[r2SCAN+rVV10] ThBa2S4 [#55]: ⟨V_Bader⟩(Ba) = 27.3 Å³, ⟨V_Bader⟩(Th) = 21.4 Å³, ⟨V_Bader⟩(S) = 33.6 Å³
[DFT-HSE06] MgCr2Se4 [Fd-3m]: ε_∞ = 7.82, n = 2.80, n_max − n_min = 0.000, R (below E_g) = 0.224, optical polarizability = 25.5 Å³ per formula unit